r2SCAN meta-GGA gives SrCo3Ge2 (P63/mmc) a density of states at the Fermi level of 0.52 per eV per atom.
r2SCAN+D3(BJ) gives Hf2ZrTiSe8 (No. 3) a V/N of 24.4 Å³/atom.
r2SCAN+rVV10 gives C16H26Cl2N4O4Pt (No. 2) an effective mass mn* for electrons 5° away from the c axis of 1.6 m0, an electron effective mass at 19° from the b axis of 16 m0 and an effective mass of electrons at an angle of 2° to the normal of the (100) plane of 38 m0.
WC predicts that SrCaMo2O8 (No. 82) has a conduction-band effective mass of 2.55 m0.
r2SCAN meta-GGA predicts that KBaAs (No. 216) (at the lattice parameters of KBaSb) has a conduction-band effective mass of 0.23 m0.
HSE06 hybrid DFT predicts that Ca2TmSbO6 (No. 14) (remark: 4f moments left out) has a net magnetization of 0.00 μB/atom.
r2SCAN meta-GGA gives NbCuGeSi (No. 129) an average interband ε₂ between 800 and 2500 nm of 21.
r2SCAN meta-GGA predicts that SrGeIrO6 (No. 163) (600 K) has a frequency at 50% cumulative lattice thermal conductivity of 65 cm-1 and a frequency at 90% cumulative lattice thermal conductivity of 148 cm-1.